{"formula": "MgNi2(SeO3)2Cl2", "sg": "C2/m", "xc": "r2SCAN+U", "conduction-band density-of-states effective mass [mₑ]": 9.8, "N_c at 300 K [cm⁻³]": 7.7e+20, "splitting between the lowest CB and the next like-spin CB [eV]": 0.06, "effective mass of a hole (m*_h) [mₑ]": 3.6, "m*_DOS,h [mₑ]": 5.7, "effective density of states in the valence band at 300 K [cm⁻³]": 3.4e+20}
{"formula": "Fr2KPuBr6", "sg": "Fm-3m", "xc": "r2SCAN+rVV10", "conduction-band density-of-states effective mass [mₑ]": 17, "N_c at 300 K [cm⁻³]": 1.7e+21, "splitting between the lowest CB and the next like-spin CB [eV]": 0.00, "separation between E_c↑ and E_c↓ [eV]": 1.67, "m*_DOS,h [mₑ]": 21, "effective density of states in the valence band at 300 K [cm⁻³]": 2.3e+21}
{"formula": "monoclinic AgSbOS", "sg": "P21, monoclinic", "xc": "r²SCAN", "conduction-band density-of-states effective mass [mₑ]": 0.51, "N_c at 300 K [cm⁻³]": 9.2e+18, "splitting between the lowest and second-lowest conduction bands [eV]": 0.37, "effective mass of a hole (m*_h) [mₑ]": 0.64, "m*_DOS,h [mₑ]": 2.1, "effective density of states in the valence band at 300 K [cm⁻³]": 7.4e+19}
{"formula": "Sm3OSF5", "sg": "Pm", "xc": "r²SCAN", "conduction-band density-of-states effective mass [mₑ]": 0.76, "N_c at 300 K [cm⁻³]": 1.7e+19, "splitting between the lowest and second-lowest conduction bands [eV]": 0.81, "effective mass of a hole (m*_h) [mₑ]": 3.4, "m*_DOS,h [mₑ]": 5.5, "effective density of states in the valence band at 300 K [cm⁻³]": 3.3e+20}
{"formula": "monoclinic V4CuLiO12", "sg": "C2, monoclinic", "xc": "r²SCAN", "conduction-band density-of-states effective mass [mₑ]": 3.4, "N_c at 300 K [cm⁻³]": 1.6e+20, "splitting between the lowest CB and the next like-spin CB [eV]": 0.03, "separation between E_c↑ and E_c↓ [eV]": 2.15, "effective mass of a hole (m*_h) [mₑ]": 3.3, "m*_DOS,h [mₑ]": 2.3}
{"formula": "monoclinic InKSb", "sg": "C2/m, monoclinic", "xc": "r2SCAN+rVV10", "conduction-band density-of-states effective mass [mₑ]": 0.28, "N_c at 300 K [cm⁻³]": 3.7e+18, "splitting between the lowest and second-lowest conduction bands [eV]": 1.03, "effective mass of a hole (m*_h) [mₑ]": 0.53, "m*_DOS,h [mₑ]": 0.95, "effective density of states in the valence band at 300 K [cm⁻³]": 2.3e+19}
{"formula": "orthorhombic C3H9F6N3O2V2", "sg": "P2221, orthorhombic", "xc": "r2SCAN+U+rVV10", "conduction-band density-of-states effective mass [mₑ]": 17, "N_c at 300 K [cm⁻³]": 1.7e+21, "splitting between the lowest CB and the next like-spin CB [eV]": 0.00, "m*_DOS,h [mₑ]": 30, "effective density of states in the valence band at 300 K [cm⁻³]": 4.1e+21, "energy offset ΔE to the next same-spin valence band [eV]": 0.00}
{"formula": "CsAcMnSe3", "sg": "Cmcm", "xc": "r2SCAN+rVV10", "conduction-band density-of-states effective mass [mₑ]": 3.7, "N_c at 300 K [cm⁻³]": 1.8e+20, "splitting between the lowest CB and the next like-spin CB [eV]": 0.09, "effective mass of a hole (m*_h) [mₑ]": 2.8, "m*_DOS,h [mₑ]": 4.0, "effective density of states in the valence band at 300 K [cm⁻³]": 2e+20}
{"formula": "orthorhombic Cu2TlCsI4", "sg": "I222, orthorhombic", "xc": "r2SCAN+rVV10", "conduction-band density-of-states effective mass [mₑ]": 5.7, "N_c at 300 K [cm⁻³]": 3.4e+20, "splitting between the lowest and second-lowest conduction bands [eV]": 0.14, "effective mass of a hole (m*_h) [mₑ]": 7.0, "m*_DOS,h [mₑ]": 7.6, "effective density of states in the valence band at 300 K [cm⁻³]": 5.3e+20}
{"formula": "hexagonal EuBa6Cl2F12", "sg": "P-6, hexagonal", "xc": "r²SCAN", "conduction-band density-of-states effective mass [mₑ]": 0.45, "N_c at 300 K [cm⁻³]": 7.5e+18, "splitting between the lowest CB and the next like-spin CB [eV]": 0.62, "separation between E_c↑ and E_c↓ [eV]": 0.06, "m*_DOS,h [mₑ]": 29, "effective density of states in the valence band at 300 K [cm⁻³]": 3.9e+21}
{"formula": "monoclinic CdC4O4·2H2O", "sg": "P21/c, monoclinic", "xc": "r2SCAN+rVV10", "conduction-band density-of-states effective mass [mₑ]": 0.85, "N_c at 300 K [cm⁻³]": 2e+19, "splitting between the lowest and second-lowest conduction bands [eV]": 0.14, "effective mass of a hole (m*_h) [mₑ]": 2.8, "m*_DOS,h [mₑ]": 5.6, "effective density of states in the valence band at 300 K [cm⁻³]": 3.3e+20}
{"formula": "triclinic CaV4O20P4", "sg": "P-1, triclinic", "xc": "r2SCAN+U", "conduction-band density-of-states effective mass [mₑ]": 5.7, "N_c at 300 K [cm⁻³]": 3.4e+20, "splitting between the lowest CB and the next like-spin CB [eV]": 0.00, "separation between E_c↑ and E_c↓ [eV]": 0.12, "effective mass of a hole (m*_h) [mₑ]": 16, "m*_DOS,h [mₑ]": 10}
{"formula": "orthorhombic Ga2Al4O10", "sg": "Pnnm, orthorhombic", "xc": "r²SCAN", "conduction-band density-of-states effective mass [mₑ]": 2.1, "N_c at 300 K [cm⁻³]": 7.5e+19, "splitting between the lowest and second-lowest conduction bands [eV]": 0.00, "effective mass of a hole (m*_h) [mₑ]": 6.2, "m*_DOS,h [mₑ]": 5.9, "effective density of states in the valence band at 300 K [cm⁻³]": 3.6e+20}
{"formula": "trigonal OsNaKBr6", "sg": "P-31c, trigonal", "xc": "r2SCAN+rVV10", "conduction-band density-of-states effective mass [mₑ]": 11, "N_c at 300 K [cm⁻³]": 8.8e+20, "splitting between the lowest CB and the next like-spin CB [eV]": 0.00, "effective mass of a hole (m*_h) [mₑ]": 11, "m*_DOS,h [mₑ]": 5.5, "effective density of states in the valence band at 300 K [cm⁻³]": 3.2e+20}
{"formula": "Tl3(CO3)F", "sg": "P63/m", "xc": "r²SCAN", "conduction-band density-of-states effective mass [mₑ]": 1.4, "N_c at 300 K [cm⁻³]": 3.9e+19, "splitting between the lowest and second-lowest conduction bands [eV]": 0.36, "effective mass of a hole (m*_h) [mₑ]": 4.1, "m*_DOS,h [mₑ]": 10, "effective density of states in the valence band at 300 K [cm⁻³]": 8e+20}
{"formula": "triclinic MnLiAs2O7", "sg": "P1, triclinic", "xc": "r2SCAN+U", "conduction-band density-of-states effective mass [mₑ]": 3.1, "N_c at 300 K [cm⁻³]": 1.4e+20, "splitting between the lowest CB and the next like-spin CB [eV]": 2.16, "effective mass of a hole (m*_h) [mₑ]": 9.1, "m*_DOS,h [mₑ]": 9.1, "effective density of states in the valence band at 300 K [cm⁻³]": 6.9e+20}